{"compound": "HfZr3C2", "space_group": "P-3m1", "method": "r2SCAN", "shear modulus [GPa]": 53.1, "Young's modulus [GPa]": 139}
{"compound": "Mo2Pr2C3", "space_group": "P2_1/c", "method": "r2SCAN", "shear modulus [GPa]": 65.2, "Young's modulus [GPa]": 171, "Poisson ratio": 0.31, "density [g/cm³]": 7.52, "hydrostatic bulk modulus [GPa]": 151, "universal anisotropy index": 0.36}
{"compound": "CdBaK2P2", "space_group": "Pmc2_1", "method": "r2SCAN+rVV10", "shear modulus [GPa]": 18, "Young's modulus [GPa]": 46}
{"compound": "RuZnLaSrO6", "space_group": "Pc", "method": "r2SCAN", "shear modulus [GPa]": 61.8, "Young's modulus [GPa]": 164, "Poisson ratio": 0.33, "density [g/cm³]": 6.56, "hydrostatic bulk modulus [GPa]": 155, "universal anisotropy index": 0.19}
{"compound": "SnAuAg6", "space_group": "Pmm2", "method": "r2SCAN", "shear modulus [GPa]": 25.9, "Young's modulus [GPa]": 71.7, "Poisson ratio": 0.38, "density [g/cm³]": 11.1, "hydrostatic bulk modulus [GPa]": 101, "universal anisotropy index": 0.31}
{"compound": "Ba2MgAu", "space_group": "R3m", "method": "r2SCAN+rVV10", "shear modulus [GPa]": 4.3, "Young's modulus [GPa]": 11.8, "Poisson ratio": 0.38, "density [g/cm³]": 5.01, "hydrostatic bulk modulus [GPa]": 14.6, "universal anisotropy index": 2.2}
{"compound": "In5Rh4Li", "space_group": "P4/m", "method": "r2SCAN+rVV10", "shear modulus [GPa]": 42, "Young's modulus [GPa]": 113}
{"compound": "Zn2Rh3Si", "space_group": "Cmmm", "method": "r2SCAN", "shear modulus [GPa]": 94.0, "Young's modulus [GPa]": 246, "Poisson ratio": 0.31, "density [g/cm³]": 9.98, "hydrostatic bulk modulus [GPa]": 215, "universal anisotropy index": 0.05}
{"compound": "Pd5CaGe2", "space_group": "Immm", "method": "r2SCAN", "shear modulus [GPa]": 43.6, "Young's modulus [GPa]": 117, "Poisson ratio": 0.34, "density [g/cm³]": 8.61, "hydrostatic bulk modulus [GPa]": 120, "universal anisotropy index": 0.56}
{"compound": "Ga3Ru2Mg3", "space_group": "P-62m", "method": "r2SCAN", "shear modulus [GPa]": 34.0, "Young's modulus [GPa]": 92.2, "Poisson ratio": 0.35, "density [g/cm³]": 6.16, "hydrostatic bulk modulus [GPa]": 105}
{"compound": "Ni4BP", "space_group": "P4/mmm", "method": "r2SCAN", "shear modulus [GPa]": 76.2, "Young's modulus [GPa]": 205, "Poisson ratio": 0.35, "density [g/cm³]": 7.29, "hydrostatic bulk modulus [GPa]": 222, "universal anisotropy index": 0.53}
{"compound": "V2CrFeO8", "space_group": "C2/m", "method": "r2SCAN+U", "shear modulus [GPa]": 58.6, "Young's modulus [GPa]": 156, "Poisson ratio": 0.33, "density [g/cm³]": 3.91, "hydrostatic bulk modulus [GPa]": 155, "universal anisotropy index": 0.57}
{"compound": "CoIr3", "space_group": "I4/mmm", "method": "PBEsol", "shear modulus [GPa]": 208, "Young's modulus [GPa]": 516.8}
{"compound": "Sc5TiAl4", "space_group": "P4/mmm", "method": "r2SCAN", "shear modulus [GPa]": 45.3, "Young's modulus [GPa]": 115, "Poisson ratio": 0.26, "density [g/cm³]": 3.22, "hydrostatic bulk modulus [GPa]": 80.4, "universal anisotropy index": 4.7}
{"compound": "Ca2Cu3Ga6", "space_group": "P-62m", "method": "r2SCAN", "shear modulus [GPa]": 36.5, "Young's modulus [GPa]": 94.0, "Poisson ratio": 0.29, "density [g/cm³]": 5.75, "hydrostatic bulk modulus [GPa]": 73.5, "universal anisotropy index": 0.03}
{"compound": "Nb5Ir", "space_group": "Cmmm", "method": "r2SCAN", "shear modulus [GPa]": 83, "Young's modulus [GPa]": 221}
{"compound": "GaMnSc2C", "space_group": "P4/mmm", "method": "r2SCAN", "shear modulus [GPa]": 86.2, "Young's modulus [GPa]": 205, "Poisson ratio": 0.19, "density [g/cm³]": 4.74, "hydrostatic bulk modulus [GPa]": 109, "universal anisotropy index": 0.23}
{"compound": "BiSn2Ti8", "space_group": "C2/m", "method": "r2SCAN", "shear modulus [GPa]": 47.7, "Young's modulus [GPa]": 124, "Poisson ratio": 0.30, "density [g/cm³]": 6.70, "hydrostatic bulk modulus [GPa]": 103, "universal anisotropy index": 1.5}
{"compound": "InAg2SrF8", "space_group": "P-1", "method": "r2SCAN", "shear modulus [GPa]": 20.4, "Young's modulus [GPa]": 54.9, "Poisson ratio": 0.35, "density [g/cm³]": 5.56, "hydrostatic bulk modulus [GPa]": 53.8, "universal anisotropy index": 2.8}
{"compound": "As2Se3", "space_group": "C2/m", "method": "r2SCAN+rVV10", "shear modulus [GPa]": 20, "Young's modulus [GPa]": 49, "experiment": "As2Se3 (amorphous): shear modulus = 7 GPa (solid-like (unrelaxed) modulus of the glass); As2Se3 (amorphous, glass): Young's modulus = 18.3 GPa"}
{"compound": "Nb4TiB6", "space_group": "Cmmm", "method": "r2SCAN", "shear modulus [GPa]": 220, "Young's modulus [GPa]": 519, "Poisson ratio": 0.18, "density [g/cm³]": 6.87, "hydrostatic bulk modulus [GPa]": 270, "universal anisotropy index": 0.07}
{"compound": "montebrasite (LiAlPO5H)", "method": "r2SCAN", "shear modulus [GPa]": 82.0, "Young's modulus [GPa]": 199, "Poisson ratio": 0.21, "density [g/cm³]": 3.02, "hydrostatic bulk modulus [GPa]": 115, "universal anisotropy index": 0.22, "experiment": "density = 2.99 g/cm³ (montebrasite)"}
{"compound": "TlBaPS4", "space_group": "P21/m", "method": "r2SCAN+rVV10", "shear modulus [GPa]": 12.4, "Young's modulus [GPa]": 31.3, "Poisson ratio": 0.26, "density [g/cm³]": 4.45, "hydrostatic bulk modulus [GPa]": 20.9, "universal anisotropy index": 1.0}
{"compound": "Y2LaGe4", "space_group": "Immm", "method": "r2SCAN", "shear modulus [GPa]": 35, "Young's modulus [GPa]": 91}